Within vdW-DF3-opt1, Pb_In (site 1 of 2) in InGaAlSb3 [P3m1] (site fraction 1/6) (remark: doubtful: it includes the strain energy of another functional's geometry) is found to have a substitutional energy of 0.88 eV.
Within r²SCAN+rVV10, BaP [C2/m] is found to have a stiffness matrix element C46 of -6.8 GPa.
Zn2MnTeO6 [C2/c] was studied in r²SCAN+U, where its DOS effective mass m_d* of the conduction band equals 0.31 m_0, its effective density of states at the conduction band edge at 300 K equals 4.3e+18 cm^-3, its energy offset of the next same-spin conduction band equals 2.20 eV, its hole eff. mass equals 3.3 m_0, its density-of-states mass m_d* for holes equals 3.7 m_0 and its valence band effective density of states N_v at 300 K equals 1.8e+20 cm^-3.
WCr2PtN [P4/mmm] was studied in DFT-LDA, where its net magnetic moment μ equals 0.00 μB/atom.
Within DFT (r2SCAN), SrSnO [P4/nmm] is found to have an E_f of -1.50 eV/atom.
Within the bands' velocities (r²SCAN, with PBEsol's spin-orbit correction), ZrSiPo [P4/nmm] (spin-orbit: if heavy) is found to have a plasma energy ħω_p calculated with r2SCAN, including any SOC shift of 3.15 eV.
Within DFT (r2SCAN), NiPt3Co4 [C222] is found to have a ρ of 14.34 g/cm3, an average distance from each atom to its closest neighbor of 2.575 angstrom, a lattice parameter a of 5.292 angstrom, a unit-cell parameter b of 7.251 angstrom, a unit-cell parameter c of 5.311 angstrom and a ⟨d_NN⟩ (Pt site, 12-fold coordination) of 2.627 angstrom.
Within G₀W₀@r²SCAN, plus r²SCAN's shift by spin-orbit coupling, AsI3 [R-3] (r2SCAN+rVV10 optimized structure) is found to have a theoretical VBM–CBM gap of 2.77 eV. In experiments on AsI3 (R-3), the band gap is 2.31 eV (90 K, indirect, optical absorption).